First-principles data

[at 0 K, r2SCAN] As1 Ca2 F3 in P222_1: largest clamped electro-optic coefficient = 3.59 pm/V, clamped n³r along the optimal direction = 48.4 pm/V, maximum clamped EO figure of merit n³r/ε_r (ε_r in the field direction) = 4.77 pm/V